Simulation summary

formula; space group; functional; energy above hull [meV/atom]; cohesive energy [eV/atom]; states at Fermi level [per eV per atom]; unenhanced Sommerfeld coefficient [mJ/(mol K²)]; density [g/cm³]
Ru5CuGa6; Immm; r2SCAN; 0.0; 4.71; 0.34; 9.7; 10.17